Calculated properties

Ni2AuSn in Amm2 | r2SCAN meta-GGA | cell volume: 237.0 Å³ | number of formula units Z: 4
CaIrZnGa in C2/m | r2SCAN meta-GGA | cell volume: 302.4 Å³ | number of atoms in the cell: 16
V2WTa2 in R-3m | SevenNet-l3i5 (machine-learned potential) | cell volume (hexagonal axes, 15 atoms): 236.9 Å³ | volume per atom: 15.80 Å³
AcIBr₂ in No. 63 | r2SCAN+rVV10 | cell volume (16 atoms): 541.9 Å³